Simulation summary

Formula & Symmetry & Case & Functional & Result \\
\hline
perovskite BiInO$_{3}$ & #33 & N$_{O}$ center, 4a site at (0.05, 0.61, 0.46) & r2SCAN with HSE06 band edges & ZPL position for electron capture by a center of charge 0 3.04 eV; relaxation energy for electron capture in charge state 0 0.70 eV; average vibrational quantum for electron capture by a centre of charge 0 50 meV; HR factor S, lower limit (e⁻ capture, charge state 0) 14.2; vertical emission energy for radiative electron capture by the 0 state 2.33 eV \\
MgPb2S2Se & Immm & - & LAK & conduction-band effective mass 0.29 m_0 \\